First-principles data

compound	space group	method	result
Ba4Pt2In3	C2/m	r²SCAN	number of electrons in occupied 5p states per Ba atom 6.0; barium 5p band centre (filled states only, Fermi level at zero) -14.20 eV; number of electrons in occupied 5d states per Pt atom 9.2; platinum 5d band centre (filled states only, Fermi level at zero) -2.96 eV; number of electrons in occupied 5s states per In atom 1.5; indium 5s band centre (filled states only, Fermi level at zero) -5.29 eV
Cs3LiHg2F9	P-3m1	HSE	maximum absolute site-projected moment within Hg spheres 0.16 Bohr magnetons; maximum absolute site-projected moment within F spheres 0.12 Bohr magnetons